First-principles data

compound & space group & case & method & remark & result \\
\hline
Zn$_4$TeSe$_2$S & I$\bar{4}$2m & at 300 K & r2SCAN meta-GGA & - & κ$_L$,a 12 W m-1 K-1; lattice thermal conductivity along the b axis 12 W m-1 K-1; κ$_L$ along c 13 W m-1 K-1 \\
AlCrS$_3$ & Pnma & at 600 K & r2SCAN meta-GGA & - & κ$_L$,a 5.2 W m-1 K-1; lattice thermal conductivity along the b axis 20 W m-1 K-1; κ$_L$ along c 5.5 W m-1 K-1 \\
WC-type NbN & P-6m2 & at 600 K & r2SCAN meta-GGA & metallic, and in good metals electrons carry most of the heat; by PBEsol, their part is 24 W/(m K) at 300 K; the lattice part leaves out scattering by electrons, so may be too high & κ$_{lat}$ 80 W m-1 K-1; phonon thermal conductivity of the isotopically pure crystal 80 W m-1 K-1; lattice thermal conductivity κ$_L$ for 100 nm grains 37 W m-1 K-1; thermal diffusivity due to phonons 23 mm²/s; volumetric heat capacity at constant volume 3.50 MJ/(m³ K); heat-capacity-weighted anharmonic linewidth-to-frequency ratio in percent 0.49 \\
Bi4O7 & P-1 & at 300 K & r2SCAN meta-GGA & - & κ$_{lat}$ 1.1 W m-1 K-1; phonon thermal conductivity of the isotopically pure crystal 1.1 W m-1 K-1; lattice thermal conductivity κ$_L$ for 100 nm grains 1.0 W m-1 K-1; thermal diffusivity due to phonons 0.48 mm²/s; volumetric heat capacity at constant volume 2.25 MJ/(m³ K); heat-capacity-weighted anharmonic linewidth-to-frequency ratio in percent 6.3 \\
Nd$_3$Si$_2$S$_8$I & C2/c & at 300 K & r2SCAN meta-GGA & - & κ$_L$,a 0.89 W m-1 K-1; lattice thermal conductivity along the b axis 1.0 W m-1 K-1; κ$_L$ along c 1.1 W m-1 K-1 \\
BiVO(PO4) & P-1 & at 600 K & r²SCAN+U & - & κ$_{lat}$ 2.6 W m-1 K-1; phonon thermal conductivity of the isotopically pure crystal 2.6 W m-1 K-1; lattice thermal conductivity κ$_L$ for 100 nm grains 2.0 W m-1 K-1; thermal diffusivity due to phonons 0.92 mm²/s; volumetric heat capacity at constant volume 2.87 MJ/(m³ K); heat-capacity-weighted anharmonic linewidth-to-frequency ratio in percent 3.5 \\
NaZnHP$_2$O$_7$ & P$\bar{1}$ & at 300 K & r2SCAN meta-GGA & - & κ$_{lat}$ 1.8 W m-1 K-1; phonon thermal conductivity of the isotopically pure crystal 1.8 W m-1 K-1; lattice thermal conductivity κ$_L$ for 100 nm grains 1.5 W m-1 K-1; thermal diffusivity due to phonons 0.73 mm²/s; volumetric heat capacity at constant volume 2.41 MJ/(m³ K); heat-capacity-weighted anharmonic linewidth-to-frequency ratio in percent 4.3 \\
Li2SiO3 & Cmc21 & at 300 K & r2SCAN meta-GGA & - & κ$_{lat}$ 13 W m-1 K-1; phonon thermal conductivity of the isotopically pure crystal 13 W m-1 K-1; lattice thermal conductivity κ$_L$ for 100 nm grains 8.4 W m-1 K-1; thermal diffusivity due to phonons 4.8 mm²/s; volumetric heat capacity at constant volume 2.77 MJ/(m³ K); heat-capacity-weighted anharmonic linewidth-to-frequency ratio in percent 1.4 \\
LiCaBi & Pnma & at 300 K & r²SCAN+rVV10 & - & κ$_{lat}$ 3.3 W m-1 K-1; phonon thermal conductivity of the isotopically pure crystal 3.4 W m-1 K-1; lattice thermal conductivity κ$_L$ for 100 nm grains 2.1 W m-1 K-1; thermal diffusivity due to phonons 2.2 mm²/s; volumetric heat capacity at constant volume 1.50 MJ/(m³ K); heat-capacity-weighted anharmonic linewidth-to-frequency ratio in percent 1.5 \\
Ag$_5$BS$_4$ & Pmmn & at 300 K & r2SCAN meta-GGA & - & κ$_{lat}$ 0.68 W m-1 K-1; phonon thermal conductivity of the isotopically pure crystal 0.69 W m-1 K-1; lattice thermal conductivity κ$_L$ for 100 nm grains 0.64 W m-1 K-1; thermal diffusivity due to phonons 0.34 mm²/s; volumetric heat capacity at constant volume 2.01 MJ/(m³ K); heat-capacity-weighted anharmonic linewidth-to-frequency ratio in percent 7.6 \\
Bi2NiO6 & P42/mnm & at 600 K & r²SCAN+U & - & κ$_{lat}$ 4.9 W m-1 K-1; phonon thermal conductivity of the isotopically pure crystal 5.0 W m-1 K-1; lattice thermal conductivity κ$_L$ for 100 nm grains 3.7 W m-1 K-1; thermal diffusivity due to phonons 1.6 mm²/s; volumetric heat capacity at constant volume 3.08 MJ/(m³ K); heat-capacity-weighted anharmonic linewidth-to-frequency ratio in percent 3.3 \\
SrBiO$_2$Cl & Cmcm & at 300 K & r2SCAN meta-GGA & - & κ$_L$,a 3.1 W m-1 K-1; lattice thermal conductivity along the b axis 0.98 W m-1 K-1; κ$_L$ along c 5.0 W m-1 K-1 \\
NiFeS$_4$ & P2$_1$/c & at 300 K & r2SCAN meta-GGA & - & κ$_{lat}$ 18 W m-1 K-1; phonon thermal conductivity of the isotopically pure crystal 18 W m-1 K-1; lattice thermal conductivity κ$_L$ for 100 nm grains 11 W m-1 K-1; thermal diffusivity due to phonons 7.1 mm²/s; volumetric heat capacity at constant volume 2.48 MJ/(m³ K); heat-capacity-weighted anharmonic linewidth-to-frequency ratio in percent 0.44 \\
Cu$_2$NiSnO$_4$ & P2/m & at 300 K & r²SCAN+U & - & κ$_{lat}$ 23 W m-1 K-1; phonon thermal conductivity of the isotopically pure crystal 23 W m-1 K-1; lattice thermal conductivity κ$_L$ for 100 nm grains 9.8 W m-1 K-1; thermal diffusivity due to phonons 8.5 mm²/s; volumetric heat capacity at constant volume 2.67 MJ/(m³ K); heat-capacity-weighted anharmonic linewidth-to-frequency ratio in percent 1.2 \\
ZnGeSe2 & P3m1 & at 300 K & r²SCAN+rVV10 & - & κ$_L$,a 4.2 W m-1 K-1; lattice thermal conductivity along the b axis 4.2 W m-1 K-1; κ$_L$ along c 2.5 W m-1 K-1 \\
GaCrO$_3$ & C2/c & at 600 K & r²SCAN+U & - & κ$_{lat}$ 13 W m-1 K-1; phonon thermal conductivity of the isotopically pure crystal 13 W m-1 K-1; lattice thermal conductivity κ$_L$ for 100 nm grains 7.2 W m-1 K-1; thermal diffusivity due to phonons 3.6 mm²/s; volumetric heat capacity at constant volume 3.57 MJ/(m³ K); heat-capacity-weighted anharmonic linewidth-to-frequency ratio in percent 1.3 \\
MgHgO$_2$ & R$\bar{3}$m & at 600 K & r2SCAN meta-GGA & - & κ$_{lat}$ 9.6 W m-1 K-1; phonon thermal conductivity of the isotopically pure crystal 9.7 W m-1 K-1; lattice thermal conductivity κ$_L$ for 100 nm grains 7.6 W m-1 K-1; thermal diffusivity due to phonons 3.3 mm²/s; volumetric heat capacity at constant volume 2.92 MJ/(m³ K); heat-capacity-weighted anharmonic linewidth-to-frequency ratio in percent 4.9 \\
Cr$_3$Se$_3$S & Cm & at 300 K & r2SCAN meta-GGA & metallic, and in good metals electrons carry most of the heat; the lattice part leaves out scattering by electrons, so may be too high & κ$_{lat}$ 4.8 W m-1 K-1; phonon thermal conductivity of the isotopically pure crystal 4.9 W m-1 K-1; lattice thermal conductivity κ$_L$ for 100 nm grains 3.6 W m-1 K-1; thermal diffusivity due to phonons 2.4 mm²/s; volumetric heat capacity at constant volume 1.98 MJ/(m³ K); heat-capacity-weighted anharmonic linewidth-to-frequency ratio in percent 1.1 \\
Ni$_2$Ge & Pnma & at 600 K & r2SCAN meta-GGA & metallic, and in good metals electrons carry most of the heat; by r2SCAN, their part is 33 W/(m K) at 300 K; the lattice part leaves out scattering by electrons, so may be too high & κ$_{lat}$ 1.4 W m-1 K-1; phonon thermal conductivity of the isotopically pure crystal 1.4 W m-1 K-1; lattice thermal conductivity κ$_L$ for 100 nm grains 1.3 W m-1 K-1; thermal diffusivity due to phonons 0.41 mm²/s; volumetric heat capacity at constant volume 3.52 MJ/(m³ K); heat-capacity-weighted anharmonic linewidth-to-frequency ratio in percent 7.9 \\
Na$_4$SiO$_4$ & P$\bar{1}$ & at 600 K & r2SCAN meta-GGA & - & κ$_L$,a 1.8 W m-1 K-1; lattice thermal conductivity along the b axis 1.7 W m-1 K-1; κ$_L$ along c 1.8 W m-1 K-1 \\
K4Be3O5 & C2/c & at 300 K & r2SCAN meta-GGA & - & κ$_{lat}$ 1.7 W m-1 K-1; phonon thermal conductivity of the isotopically pure crystal 1.7 W m-1 K-1; lattice thermal conductivity κ$_L$ for 100 nm grains 1.6 W m-1 K-1; thermal diffusivity due to phonons 0.82 mm²/s; volumetric heat capacity at constant volume 2.08 MJ/(m³ K); heat-capacity-weighted anharmonic linewidth-to-frequency ratio in percent 6.8 \\
half-Heusler ScPtSb & F$\bar{4}$3m & at 600 K & r2SCAN meta-GGA & - & κ$_{lat}$ 5.7 W m-1 K-1; phonon thermal conductivity of the isotopically pure crystal 5.7 W m-1 K-1; lattice thermal conductivity κ$_L$ for 100 nm grains 3.7 W m-1 K-1; thermal diffusivity due to phonons 3.0 mm²/s; volumetric heat capacity at constant volume 1.91 MJ/(m³ K); heat-capacity-weighted anharmonic linewidth-to-frequency ratio in percent 1.4 \\
ZrNBr & Pmmn & at 600 K & r²SCAN+rVV10 & - & κ$_L$,a 5.8 W m-1 K-1; lattice thermal conductivity along the b axis 4.6 W m-1 K-1; κ$_L$ along c 0.43 W m-1 K-1 \\
FeSbS & P21/c & at 300 K & r2SCAN meta-GGA & - & κ$_L$,a 18 W m-1 K-1; lattice thermal conductivity along the b axis 15 W m-1 K-1; κ$_L$ along c 18 W m-1 K-1 \\